First-principles data

With DFT-PBE, we obtain for rhombohedral MgGeN2 [No. 166] a cell volume (hexagonal axes) of 116.5 Å³ and a number of atoms in the cell of 12. Calculations on monoclinic Cd4STeSe2 [No. 7] with DFT-r2SCAN yield a cell volume of 470.7 Å³ and a number of atoms in the cell of 16. Calculations on wurtzite MgTe [No. 186] with DFT-PBE yield a cell volume of 137.5 Å³ and a number of formula units Z of 2. Calculations on triclinic cobalt ruthenium fluoride (CoRuF6) [No. 2] with r2SCAN+U+rVV10 yield a cell volume of 96.00 Å³ and a number of formula units Z of 1. With DFT-r2SCAN, we obtain for orthorhombic Sc-Ni-Al compound Sc12Ni5Al [No. 71] a cell volume of 699.8 Å³ and a number of formula units Z of 2. Calculations on hexagonal CuBC [No. 187] with SevenNet-l3i5 (machine-learned potential) yield a cell volume of 25.07 Å³, a number of formula units Z of 1 and a volume per atom of 8.357 Å³. With DFT-PBE, we obtain for zircon-type LuPO4 [I41/amd] a cell volume (Z = 4) of 284.2 Å³ and a volume per atom of 11.84 Å³. Calculations on monoclinic scandium indium fluoride (ScIn2F7) [No. 8] with DFT-r2SCAN yield a cell volume of 583.6 Å³ and a number of atoms in the cell of 40. Calculations on monoclinic C15H20O3 [No. 4] with r2SCAN+rVV10 yield a cell volume (76 atoms) of 646.0 Å³. With DFT-r2SCAN, we obtain for Cs3ReCl2F6 [C2/m] a cell volume of 610.3 Å³ and a number of formula units Z of 2. Calculations on monoclinic CsScP2SeS6 [No. 5] with r2SCAN+rVV10 yield a cell volume (Z = 2) of 581.7 Å³. With DFT-r2SCAN, we obtain for ZrIrSn [P-62m] a cell volume (Z = 3) of 173.7 Å³. Calculations on RePtS2Se2 [Cm] with r2SCAN+D3(BJ) yield a cell volume (12 atoms) of 236.6 Å³. Calculations on Au3As [Pm-3m] with DFT-HSE06 yield a cell volume (4 atoms) of 118.4 Å³. Calculations on orthorhombic ordered Zr0.5Ti0.5O2 [No. 51] with DFT-PBE yield a cell volume of 158.1 Å³ and a number of atoms in the cell of 12. With MACE-MPA-0 (machine-learned potential), we obtain for monoclinic Ti-Ta-Al compound Ti3TaAl4 [No. 5] a cell volume of 260.5 Å³ and a number of formula units Z of 2. Calculations on P8O17 [P1] with r2SCAN+D4 yield a cell volume (Z = 1) of 359.8 Å³. Calculations on trigonal Hf-Au-Zn compound Hf2AuZn6 [No. 164] with DFT-r2SCAN yield a cell volume (Z = 1) of 144.7 Å³. Calculations on triclinic PoBr3 [No. 2] with r2SCAN+rVV10 yield a cell volume of 279.1 Å³ and a number of atoms in the cell of 8. Calculations on cubic KGeI3 [No. 221] with DFT-PBEsol yield a cell volume (5 atoms) of 194.9 Å³ and a volume per atom of 38.98 Å³. Calculations on tetragonal Hf3ZrCN2 [No. 107] with DFT-HSE06 yield a cell volume (14 atoms) of 191.3 Å³. With r2SCAN+rVV10, we obtain for CrSCl [I41md] a cell volume (Z = 4) of 238.8 Å³. With vdW-DF-cx, we obtain for tetragonal Zr-Au compound ZrAu2 [No. 139] a cell volume of 110.1 Å³, a number of atoms in the cell of 6 and a volume per atom of 18.35 Å³. Calculations on wurtzite InP [No. 186] with DFT-PBE yield a cell volume (Z = 2) of 105.8 Å³.